DFT results

When monoclinic Ga1 N4 Sc2 Y1 in C2/m, monoclinic is calculated with DFT-PBEsol, the unit cell volume (32 atoms) is 374.9 Å³. We ran B3LYP on monoclinic Cr1 F2 in P2₁/c, monoclinic and found that its unit cell volume is 82.38 Å³, its number of atoms in the cell is 6 and its volume per atom is 13.73 Å³. We ran DFT-r2SCAN on orthorhombic Ge1 O4 Ti1 in Cmmm, orthorhombic and found that its unit cell volume (Z = 2) is 119.5 Å³. We ran PBEsol+D3(BJ) on cubic F6 K2 Mg1 Zn1 in Fm3̄m, cubic and found that its unit cell volume (40 atoms) is 508.1 Å³.